Simulation summary

At the PET-MAD, harmonic, at constant volume, on a structure that the potential relaxed and DFT didn't level, CaGa<sub>5</sub>Si<sub>3</sub> (P2<sub>1</sub>/m) shows a harmonic heat capacity at 298 K by a learned potential of 202.5 J/(mol K). At the a learned potential, harmonic, at constant volume, on a structure that the potential relaxed and DFT didn't level, CoMn<sub>8</sub>NiPt<sub>6</sub> (Ama2) shows a harmonic heat capacity at 298 K by a learned potential of 376 J/(mol K).